Task: estimate the PBEsol result for In4TeN3 (space group Pm-3m).
Answer: polycrystalline shear wave velocity 2.740 km/s and ΘD (elastic) 349.4 K

Task: estimate the PBEsol result for YCoF6 (space group R-3).
Answer: polycrystalline shear wave velocity 2.200 km/s and ΘD (elastic) 276.9 K

Task: estimate the PBEsol result for CdHg3TeSe3 (space group Cm).
Answer: polycrystalline shear wave velocity 1.384 km/s and ΘD (elastic) 149.3 K

Q: What does PET-OMat-S (machine-learned potential) give for Ba2Pd2Si3Ge3 (space group C2)?
A: The polycrystalline shear wave velocity is 2.412 km/s and the ΘD (elastic) is 288.9 K.